Ca2NiPd3Sn4 (P-4m2) / r2SCAN / unscreened plasma energy of free electrons 5.03 eV / least unscreened plasma energy over polarisations 3.29 eV / lowest plasmon 12.68 eV / plasmonic quality −ε1/ε2 at 633 nm 0.90 / sunlight absorbed by an opaque piece 33 % / daylight through a 10 nm film 40 %
scandium indium sulfide ScInS3 (No. 161), (10-17) slab / r2SCAN (remark: may be polar) / surface energy 0.63 J/m²
scandium iridium telluride Sc7Ir2Te2 (No. 44), (010) slab / r2SCAN / work function 3.88 eV
Ba-Al compound BaAl2 (No. 12) / r2SCAN / states at the Fermi level per eV per atom of its element (Ba 5d) 0.60 / states at the Fermi level per eV per atom of its element (Al 3p) 0.36
lithium triniobate (No. 14) / r2SCAN / computed least direct gap slope with log volume -0.78 eV / hydrostatic bulk modulus 106 GPa
barium cerium tantalum nitride Ba2CeTa2N6 (No. 139) / r2SCAN / bulk modulus 134 GPa
cesium lanthanum plutonium oxide Cs4La3PuO8 (No. 166) / r2SCAN / mean electron effective mass 0.55 electron masses
ordered CaRh2Sb0.5As1.5 (No. 115) / r2SCAN / formation energy -0.78 eV per atom
barium nickel iodide Ba4NiI3 (No. 13) / r2SCAN+rVV10 / energy above hull 15 meV/atom / cohesive energy 3.44 eV/atom / density 4.82 g/cm³ / formation energy with spin-orbit coupling -1.154 eV/atom
sodium strontium lanthanum fluoride NaSrLaF6 (No. 143), substitutional oxygen impurity at the fluorine site (O_F) (next to 8 F, 1 La, 1 Na and 2 Sr), 16.7% O doping / DD-r2SCANH / computed gap between filled and empty levels 7.319 eV / net spin moment of the cell 1 μB / largest spin moment on one atom 0.931 μB
rubidium indium scandium sulfide Rb2InScS4 (No. 164) / r2SCAN0 / computed smallest direct gap 4.186 eV
caesium tin iodide (No. 140) / PBEsol0 (remark: without LO-TO splitting) / highest zone-center phonon frequency 117 cm⁻¹